crystal & space group & system & functional & remark & result \\
\hline
monoclinic SrAl2O4 & - & F replacing O, site 2a at 0.1 0.51 0.73, in the growth that favours it most & r2SCAN with HSE06 band edges & - & defect formation enthalpy with the Fermi energy at midgap 0.04 eV \\
orthorhombic manganese germanide (Mn3Ge) & Pmmn, #59 & - & r2SCAN & - & theoretical density 7.23 g/cc \\
tetragonal barium iron oxide (Ba3Fe2O6) & I4/mmm, #139 & - & r2SCAN+U & - & net spin moment 0.00 μ_B/atom \\
Mn2CuSi & P4/mmm & - & PBEsol & - & N(E) within ~0.2 eV of EF 0.546 states/eV per atom; average electron speed at the Fermi level 2.917 10⁵ m/s; spin polarization near EF -5.46 %; shear modulus (VRH average) 96.25 GPa; Hill Young's modulus EH 246.3 GPa; largest local spin magnetic moment μ_spin 2.392 μ_B \\
tetragonal intermetallic MgTi4Pt5 & P4/mmm, #123 & - & r2SCAN & - & net spin moment 0.00 μ_B/atom \\
tetragonal Y2Ge2O7 & - & - & r2SCAN & - & highest infrared-active longitudinal optical mode frequency 896 cm^-1 \\
triclinic lanthanum ruthenium gold carbide (La8RuAu2C) & P-1, #2 & - & r2SCAN & - & electronic DOS at the Fermi energy 0.80 per eV per atom \\
tetragonal Sr2MgMoO6 & - & (001) facet, Sr2O2 termination above MgMoO4, from the bulk band edges & HSE06 & - & E_vac − E_CBM 1.83 eV \\
TbNi4Au & F-43m & - & r2SCAN & - & interband ε2 at 0.5 eV 61; interband ε2 at 0.75 eV 46; interband ε2 at 1 eV 49; interband ε2 at 1.25 eV 41; interband ε2 at 1.5 eV 39; interband ε2 at 2 eV 25 \\
trigonal ZrMoSeTe3 & P3m1, #156 & - & r2SCAN+rVV10 & - & lattice parameter along the a axis 3.678 Å; cell parameter along the c axis 13.83 Å \\
tetragonal calcium cobalt phosphide (CaCo4P2) & P4_2/mnm, #136 & - & r2SCAN & With all its spins parallel, the crystal lies 0.32 meV per spin above this order in r2SCAN, which is far less than in the model. So its spins don't follow the model, and none of these values can be relied on & average spin moment ms per Co site including the moments it induces 1.1 μ_B \\
cubic hafnium phosphide (Hf4P) & Pm-3m, #221 & - & HSE06 & - & Poisson's ratio (Hill) 0.261; longitudinal sound velocity vl (polycrystalline) 4.513 km s⁻¹; vt (polycrystal) 2.568 km s⁻¹; Debye temperature derived from elastic moduli 300.6 K \\